Within full matrix elements in PBEsol, on HSE06's bands, zinc-blende CdS (F-43m) is found to have an electron mobility from full matrix elements of 470 cm²/(V s). Within full matrix elements in PBEsol, on HSE06's bands, MgBeSi2P4 (I-4) is found to have an electron mobility from full matrix elements of 710 cm²/(V s). Within full matrix elements in PBEsol, on HSE06's bands, Li2SrSnTe4 (I-42m) is found to have an electron mobility from full matrix elements of 100 cm²/(V s).